DFT results

compound; space group; case; method; remark; result; measured
ZnAuAg2Ca4; R-3m; -; r²SCAN; -; incompressibility 43 GPa; -
InIr2La2; P4/mbm; -; r²SCAN; -; density of states at the Fermi energy 0.45 per eV per atom; -
LiTaO3 (lithium metatantalate); P4mm; -; r²SCAN; -; "hydrostatic pressure coefficient of the energy gap 4.5 meV/GPa; theoretical derivative of the band gap with respect to ln V -0.70 eV; theoretical direct band gap deformation potential ∂E_g,dir/∂ln V 1.74 eV; modulus of hydrostatic compression 154 GPa"; LiTaO3 (R3c): bulk modulus = 124.6 GPa (single crystal, 298 K, constant E, Reuss value from measured single-crystal elastic constants)
C2H7N3O2; P-1; 1 GPa; r2SCAN+D3(BJ); -; lowest optical-branch frequency at the BZ center (negative for an imaginary mode) 79.65 cm^-1; -
LiY5Mo2O12; Cm; -; r2SCAN+U; -; net spin moment 0.00 μB/atom; -
ZnTmCsSe3; Cmcm; for T = 300 K; r2SCAN+rVV10; -; "lattice thermal conductivity along the a axis 2.7 W m-1 K-1; κ_L,b 0.71 W m-1 K-1; c-axis phonon thermal conductivity k_ph 1.6 W m-1 K-1"; -
ZnAs; P-1; at 300 K; r²SCAN; -; "cutoff frequency for 50% of the phonon heat transport in 100 nm grains 58 cm^-1; cutoff frequency for 90% of the phonon heat transport in 100 nm grains 146 cm^-1"; -
NbTaS; P4/nmm; -; r²SCAN; -; "mass density 9.57 g/cc; energy relative to competing phases 90 meV atom⁻¹; cohesive energy 6.47 eV per atom; D(E_F) 0.64 per eV per atom"; -
RuNi3La2As4; P-4m2; -; r²SCAN; -; "plasma frequency ω_p 3.00 eV; root-mean-square Fermi velocity 4.49 ×10⁵ m/s; bulk resistivity × electron mean free path 27.9 ×10⁻¹⁶ Ω m²; minimum unscreened plasma frequency 2.55 eV; maximum plasma frequency 3.20 eV; ρλ along the most favorable axis 24.2 ×10⁻¹⁶ Ω m²"; -
In3Te2; P-3m1; -; r2SCAN+rVV10; -; formation energy from the elements -0.22 eV per atom; -
RbSn2(PO4)3; R-3; Sn vacancy, site 6c at 0 0 0.34; HSE06; -; "(3-/2-) level relative to the valence band maximum 3.41 eV; (3-/2-) level's depth below the conduction band minimum 2.29 eV; (4-/3-) level relative to the valence band maximum 3.52 eV; (4-/3-) level's depth below the conduction band minimum 2.18 eV"; -
a-(HfO₂)₀.₇₂₆(Al₂O₃)₀.₂₇₄; -; -; r2SCAN with HSE06's shift; a learned potential made the glass; "theoretical band gap energy by the Tauc method 5.743 eV; n (λ = 633 nm) 1.951"; -